Simulation summary

NbV2MoSe6 [R3, No. 146]; SCAN (remark: doubtful; another spin order may be lower); net moment: 2.96 μB/formula unit
Li4MnCo3O8 [R-3m, No. 166]; optB88-vdW (remark: another spin order may be lower); net moment: 2.00 μB/formula unit
Ho2Ni2Cu [Immm]; r²SCAN (remark: 4f moments left out); net moment: 0.00 μB/formula unit
Ba3PdCd3 [C2/m, No. 12]; r²SCAN; net moment: 0.00 μB/formula unit
Pd2AgCd [Fm-3m, No. 225]; r²SCAN; net moment: 0.00 μB/formula unit
MgCd [Pm-3m, No. 221]; r²SCAN; net moment: 0.00 μB/formula unit
PrMn2SiGe [Cmcm, No. 63]; GGA-PBEsol (remark: another spin order may be lower); net moment: 5.18 μB/formula unit
Mg2ZrO4 [C2/c]; r²SCAN; net moment: 0.00 μB/formula unit
Li2HgZn [F-43m, No. 216]; r²SCAN+rVV10; net moment: 0.00 μB/formula unit
Y4O5 [P2, No. 3]; r²SCAN (remark: the magnetic order is undecided); net moment: 0.25 μB/formula unit
BeAl2S4 [Pmn21, No. 31]; r²SCAN; net moment: 0.00 μB/formula unit
Ti2CuSi2 [P4/mnc, No. 128]; r²SCAN; net moment: 0.00 μB/formula unit
NaAgOsCl6 [P-31c, No. 163]; r²SCAN; net moment: 0.00 μB/formula unit
V2MoO6 [P42/mnm]; r²SCAN; net moment: 4.00 μB/formula unit
CuSiTe2 [C2/m, No. 12]; r²SCAN+rVV10; net moment: 0.00 μB/formula unit
Ca2FeNbO6 [P21/m, No. 11]; r²SCAN; net moment: 0.00 μB/formula unit
Ba2SbCl [R-3m, No. 166]; HSEsol; net moment: 0.00 μB/formula unit
BaSrNiWO6 [F-43m, No. 216]; r²SCAN (remark: other calculations of this phase find no net moment); net moment: 2.0 μB/formula unit
KNa2Ge3S6 [P-1, No. 2]; HSE06; net moment: 0.00 μB/formula unit
Ba5Ru2O9I2 [P63/mmc, No. 194]; r²SCAN; net moment: 0.00 μB/formula unit
NiN2O2F4 [P-1, No. 2]; r²SCAN+rVV10; net moment: 0.00 μB/formula unit
CaBi [P63/mmc, No. 194]; GGA-PBE; net moment: 0.00 μB/formula unit
BaSeO3 [P21/m]; r²SCAN; net moment: 0.00 μB/formula unit
Co3Ge [P4/mmm, No. 123]; r²SCAN; net moment: 5.09 μB/formula unit
SrAg4Cd2 [P42/mnm, No. 136]; r²SCAN; net moment: 0.00 μB/formula unit
ZnS [R3m, No. 160]; B3LYP; net moment: 0.00 μB/formula unit
CrF3 [R-3c, No. 167]; AM05 (remark: in its own antiferromagnetic order); net moment: 0.00 μB/formula unit
Fe3Co3NiPt [C2/m, No. 12]; HSE06 (remark: doubtful: it relaxed to a cell whose proportions differ from the given one's by over 8%; another spin order may be lower); net moment: 16.63 μB/formula unit
Sc2SbI2 [R-3m]; r²SCAN+rVV10; net moment: 0.00 μB/formula unit
Zn(O2)F2 [P2/c, No. 13]; r²SCAN+rVV10; net moment: 0.00 μB/formula unit
RaCu2Te2 [Pnma, No. 62]; r²SCAN+rVV10; net moment: 0.00 μB/formula unit
Rb2Pd3MnO6 [R-3m, No. 166]; PBE+U; net moment: 0.00 μB/formula unit